At the MS-B86bl level, BaMgS₂O₈ (P3̄m1) shows a conventional cell volume of 177.4 Å³ and a number of formula units Z of 1. According to r2SCAN+D3(BJ)-ATM, zinc-blende HgSe (F-43m) has a cell volume V (Z = 4) of 233.5 Å³. According to r2SCAN+rVV10, Sr3AlAs3 (Cmce) has a cell volume of 1592 Å³ and a number of formula units Z of 8. At the DFT (r2SCAN) level, Mn₄Se₅S (C2/m) shows a unit cell volume of 418.8 Å³, a number of formula units Z of 2 and a volume per atom of 20.94 Å³. According to r2SCAN+rVV10, TiNF (P4/nmm) has a volume of the conventional unit cell (6 atoms) of 68.34 Å³. At the PET-OMAD-S (machine-learned potential) level, AlGaS₂Te (Cc) shows a volume of the unit cell of 499.8 Å³ and a number of formula units Z of 4. At the GFN1-xTB (tight binding) level, Ga3P2As (Cm) shows a unit cell volume (Z = 4) of 550.5 Å³. At the MACE-MPA-0 (machine-learned potential) level, PtCoAl (C2/m) shows a cell volume of 160.3 Å³, a number of formula units Z of 4 and a volume per atom of 13.36 Å³. According to PET-MAD-S 1.6 (machine-learned potential), Ti3WC4 (Pm-3m) has a volume of the conventional unit cell (Z = 1) of 81.57 Å³. According to rVV10, ZrMoS4 (R3m) has a unit cell volume (hexagonal axes) of 367.9 Å³ and a number of formula units Z of 3. According to r2SCAN+D3(BJ), BaSbTe2F (P21/c) has a unit cell volume of 637.4 Å³ and a number of formula units Z of 4. At the GFN1-xTB (tight binding) level, Al₅P₄Sb (Imm2) shows a cell volume of 438.9 Å³ and a number of formula units Z of 2.